Computed values

With r2SCAN+DMFT at 600 K with a fixed double counting, paramagnetic, with an assumed rate for phonons, we obtain for cubic Ti$_{3}$MnCo$_{4}$Sn$_{3}$Sb in P$\bar{4}$3m, cubic (double counting: fixed, bands: r2scan, kelvin: 600) (remark: with mostly assumed scattering) a dc resistivity ρ at T = 600 K (DMFT) of 343 uOhm cm and a Seebeck coefficient S at T = 600 K from dynamical mean-field theory of 50 uV/K.